Simulation summary

formula, space group, functional, energy above the convex hull [meV atom⁻¹], E_coh per atom [eV per atom], density of states at the Fermi level [per eV per atom], band value of the electronic specific heat coefficient [mJ/(mol K²)], density ρ [g/cm^3]
Ag2PO4, I4/mmm, DFT-r2SCAN, 114, 4.15, 0.38, 6.16, 4.31